Q: What does r2SCAN+U give for triclinic Mn3 O24 P6 Sn1 (space group #1)?
A: The elastic constant (C44) is 67.5 GPa, the elastic constant (C55) is 68.5 GPa, the elastic constant (C66) is 56.0 GPa, the elastic constant (C14) is 6.5 GPa, the elastic constant (C15) is -0.7 GPa and the elastic constant (C16) is 2.4 GPa.

Q: What does r2SCAN give for cubic Rh12 Sb1 V3 (space group #229)?
A: The volume is 14 Å³ per atom.

Q: What does r2SCAN give for HoIr2Si2 (space group I4/mmm)?
A: The colour CIELAB (L*) is 74, the colour CIELAB (a*) is 5, the colour CIELAB (b*) is 4 and the colour CIELAB (C*) is 6.

Q: What does r2SCAN give for hexagonal Ge2 Mg3 Pt1 Y3 (space group #189)?
A: The states at Fermi level with spin-orbit coupling is 0.28 per eV per atom.

Task: estimate the r2SCAN result for TiRuPtCu (space group Pmmm).
Answer: states at the Fermi level per eV per atom of its element (Ti 3d) 0.45, states at the Fermi level per eV per atom of its element (Ru 4d) 1.24, states at the Fermi level per eV per atom of its element (Pt 5d) 0.44 and states at the Fermi level per eV per atom of its element (Cu 3d) 0.30

Q: What does r2SCAN + spin-orbit coupling give for tetragonal Cl1 F6 Rb2 (space group #139)?
A: The orbital moments (spins along c, Cl) is 0.000 μB and the orbital moments (spins along a, Cl) is -0.003 μB.

Q: What does r2SCAN give for tetragonal Cd1 Mg1 P4 Si2 (space group #82)?
A: The mean longitudinal polar phonon is 48 meV.

Task: estimate the r2SCAN result for rhombohedral Mo6 Ni7 (space group #166).
Answer: density 9.96 g/cm³, energy above competing phases 34 meV/atom, cohesive energy 5.11 eV/atom and states at Fermi level 0.97 per eV per atom